[r2SCAN+U] triclinic Co3O8Te (space group P1): effective density of valence states at 300 K = 5.1e+20 per cm³, distance to the next valence band of its spin = 0.27 eV, distance to the valence top of the other spin = 0.37 eV
[r2SCAN+U] monoclinic Mo3O16P4 (space group P2_1/c): effective density of valence states at 300 K = 1.5e+20 per cm³, distance to the next valence band of its spin = 0.00 eV, distance to the valence top of the other spin = 1.65 eV
[r2SCAN+U] triclinic Mn3Ni2O24P6Sb (space group P1): effective density of valence states at 300 K = 7.7e+19 per cm³, distance to the next valence band of its spin = 0.27 eV, distance to the valence top of the other spin = 0.36 eV
[r2SCAN+U] rhombohedral CoF8Na3Tl3 (space group R-3m): effective density of valence states at 300 K = 1.2e+21 per cm³, distance to the next valence band of its spin = 0.00 eV, distance to the valence top of the other spin = 0.74 eV
[r2SCAN+U+rVV10] triclinic Br3CrH9N3 (space group P-1): effective density of valence states at 300 K = 2.7e+20 per cm³, distance to the next valence band of its spin = 0.11 eV, distance to the valence top of the other spin = 0.03 eV
[r2SCAN+rVV10] orthorhombic AmBr2 (space group Pnma): effective density of valence states at 300 K = 5.9e+20 per cm³, distance to the next valence band of its spin = 0.00 eV
[r2SCAN meta-GGA] cubic AmBaKO6W (space group F-43m): effective density of valence states at 300 K = 1.3e+20 per cm³, distance to the next valence band of its spin = 0.00 eV, distance to the valence top of the other spin = 2.19 eV
[r2SCAN meta-GGA] monoclinic F8IrPb2 (space group C2/m): effective density of valence states at 300 K = 5.1e+20 per cm³, distance to the next valence band of its spin = 0.05 eV, distance to the valence top of the other spin = 0.30 eV
[r2SCAN meta-GGA] Ca4Ce3PuN8 (space group R-3m): effective density of valence states at 300 K = 4e+19 per cm³, distance to the next valence band of its spin = 0.03 eV, distance to the valence top of the other spin = 0.75 eV
[r2SCAN meta-GGA] triclinic O20YZr9 (space group P1): effective density of valence states at 300 K = 7.3e+20 per cm³, distance to the next valence band of its spin = 0.01 eV, distance to the valence top of the other spin = 0.01 eV
[r2SCAN meta-GGA] monoclinic Ca3Ce2N6Pu (space group C2/m): effective density of valence states at 300 K = 4.6e+19 per cm³, distance to the next valence band of its spin = 0.00 eV, distance to the valence top of the other spin = 0.84 eV
[r2SCAN+rVV10] monoclinic BePuRbSe3 (space group P2_1/m): effective density of valence states at 300 K = 2.9e+20 per cm³, distance to the next valence band of its spin = 0.00 eV, distance to the valence top of the other spin = 1.25 eV
[r2SCAN+U] monoclinic Ac2LiMoO6 (space group P2_1/c): effective density of valence states at 300 K = 1e+20 per cm³, distance to the next valence band of its spin = 0.13 eV, distance to the valence top of the other spin = 1.92 eV
[r2SCAN meta-GGA] rhombohedral Na4PrPu3S8 (space group R-3m): effective density of valence states at 300 K = 1.7e+21 per cm³, distance to the next valence band of its spin = 0.00 eV, distance to the valence top of the other spin = 1.69 eV
[r2SCAN+rVV10] trigonal Cl6KNbRb (space group P-31c): effective density of valence states at 300 K = 3.4e+20 per cm³, distance to the next valence band of its spin = 0.00 eV, distance to the valence top of the other spin = 2.48 eV
[r2SCAN meta-GGA] monoclinic CuF2ITl (space group P2_1/m): effective density of valence states at 300 K = 3.8e+19 per cm³, distance to the next valence band of its spin = 0.07 eV, distance to the valence top of the other spin = 0.12 eV
[r2SCAN meta-GGA] tetragonal Ba2HfN4Pu (space group P4mm): effective density of valence states at 300 K = 2.5e+20 per cm³, distance to the next valence band of its spin = 0.58 eV, distance to the valence top of the other spin = 1.06 eV
[r2SCAN+U] trigonal CrLaMnO6 (space group P-31c): effective density of valence states at 300 K = 6.8e+20 per cm³, distance to the next valence band of its spin = 0.00 eV, distance to the valence top of the other spin = 0.85 eV
[r2SCAN+U] Li3VCl6 (space group C2): effective density of valence states at 300 K = 1.6e+20 per cm³, distance to the next valence band of its spin = 0.11 eV, distance to the valence top of the other spin = 0.92 eV
[r2SCAN+rVV10] rhombohedral I6Na2NpRb (space group R3): effective density of valence states at 300 K = 3.3e+20 per cm³, distance to the next valence band of its spin = 0.07 eV, distance to the valence top of the other spin = 1.18 eV
[r2SCAN+U] tetragonal NiO6RhTe (space group P4_2nm): effective density of valence states at 300 K = 1.4e+20 per cm³, distance to the next valence band of its spin = 0.00 eV, distance to the valence top of the other spin = 0.15 eV
[r2SCAN meta-GGA] monoclinic CeN6Pu2Sr3 (space group C2/m): effective density of valence states at 300 K = 5.2e+19 per cm³, distance to the next valence band of its spin = 0.08 eV, distance to the valence top of the other spin = 0.92 eV
[r2SCAN meta-GGA] KCuHF6 (space group P1): effective density of valence states at 300 K = 9.8e+20 per cm³, distance to the next valence band of its spin = 0.07 eV, distance to the valence top of the other spin = 0.04 eV
[r2SCAN meta-GGA] triclinic CuF6Pu (space group P-1): effective density of valence states at 300 K = 1.2e+20 per cm³, distance to the next valence band of its spin = 0.52 eV, distance to the valence top of the other spin = 1.06 eV
[r2SCAN meta-GGA] monoclinic Li3Mn2Se6U (space group C2/m): effective density of valence states at 300 K = 3e+19 per cm³, distance to the next valence band of its spin = 0.10 eV, distance to the valence top of the other spin = 1.11 eV
[r2SCAN+rVV10] NaTlNbCl6 (space group P-31c): effective density of valence states at 300 K = 2e+20 per cm³, distance to the next valence band of its spin = 0.00 eV, distance to the valence top of the other spin = 1.65 eV
[r2SCAN+U] monoclinic Cl6Tl2U (space group C2/m): effective density of valence states at 300 K = 5e+20 per cm³, distance to the next valence band of its spin = 0.05 eV, distance to the valence top of the other spin = 1.44 eV
[r2SCAN+U] ZrV3O9 (space group Cc): effective density of valence states at 300 K = 3.4e+20 per cm³, distance to the next valence band of its spin = 0.00 eV, distance to the valence top of the other spin = 2.41 eV
[r2SCAN+rVV10] triclinic C18H26N4NiO4 (space group P-1): effective density of valence states at 300 K = 6.7e+20 per cm³, distance to the next valence band of its spin = 0.37 eV, distance to the valence top of the other spin = 0.29 eV
[r2SCAN meta-GGA] rhombohedral MnNa3S8V3 (space group R-3m): effective density of valence states at 300 K = 1.7e+20 per cm³, distance to the next valence band of its spin = 0.17 eV, distance to the valence top of the other spin = 0.71 eV
[r2SCAN+rVV10] C12H20Ca2CuN6O22 (space group P-1): effective density of valence states at 300 K = 8.7e+20 per cm³, distance to the next valence band of its spin = 0.52 eV, distance to the valence top of the other spin = 0.05 eV
[r2SCAN+U] YCrWO6 (space group P-31c): effective density of valence states at 300 K = 7.9e+20 per cm³, distance to the next valence band of its spin = 0.00 eV, distance to the valence top of the other spin = 1.29 eV